tetragonal Mg2CuIn8 in P4/mmm, tetragonal; DFT-r2SCAN; total magnetic moment per formula unit: 0.00 μB
cubic TaFe4Ag in F-43m, cubic; DFT-r2SCAN; total magnetic moment per formula unit: 8.6 μB